Compound & Symmetry & Functional & Result \\
\hline
H3 Li2 O3 Rb1 & P2$_1$/m & r²SCAN & quadrupole coupling size (Li) 0.116 MHz; highest NQR line (Li) 0.067 MHz \\
TiGaAl & I41/amd & r²SCAN & quadrupole coupling size (Ga) 23.4 MHz; highest NQR line (Ga) 13.5 MHz; field gradient Vzz (Al) 2.66 ×10²¹ V/m²; field gradient's asymmetry (Al) 0.81; quadrupole coupling size (Al) 9.44 MHz; highest NQR line (Al) 2.58 MHz \\
trigonal LaMgCu$_2$Ge$_2$ & P$\bar{3}$m1 & r²SCAN & quadrupole coupling size (Mg) 0.702 MHz; highest NQR line (Mg) 0.211 MHz; field gradient Vzz (Cu) 2.38 ×10²¹ V/m²; field gradient's asymmetry (Cu) 0.00; quadrupole coupling size (Cu) 12.7 MHz; highest NQR line (Cu) 6.33 MHz \\
tetragonal Ca$_5$Zn$_2$Al & I4/mcm & r²SCAN & quadrupole coupling size (Al) 2.87 MHz; highest NQR line (Al) 0.862 MHz \\